Simulation summary

At the r2SCAN+rVV10 level, Cl2CrO2Sr2 (No. 139) (lattice fixed to that of Sr2CoO2Cl2) shows a magnetic moment per atom of 0.57 μB per atom.